Simulation summary

crystal  space group  functional  vibrational entropy at 50 K [J/(mol K)]  vibrational entropy at 100 K [J/(mol K)]  vibrational entropy at 200 K [J/(mol K)]  vibrational entropy at 298 K [J/(mol K)]  vibrational entropy at 600 K [J/(mol K)]  vibrational entropy at 1000 K [J/(mol K)]
ZnAl₂Se₂S₂  C2  DFT-r2SCAN  20.3  63.0  140.7  198.8  312.9  400.4
Ag₆RhF₁₂  R3̄  DFT-r2SCAN  91  238  469  633  946  1184